Computed values

MoSi2O6 (No. 15) by r²SCAN+U → conventional cell volume (36 atoms) 442.4 Å³
Ca4Ge4O11 (No. 1) by r²SCAN+rVV10 → unit cell volume 212.6 Å³, number of formula units Z 1, volume per atom 11.19 Å³